BePd in Pm-3m, on the lattice of BeNi by PBEsol -> density of states within about 0.2 eV of the Fermi energy 0.269 states/eV per atom, mean Fermi speed 7.080 10⁵ m/s
Ba4N2IBr in R-3m by r2SCAN+rVV10 -> net magnetic moment μ 0.0 μB per atom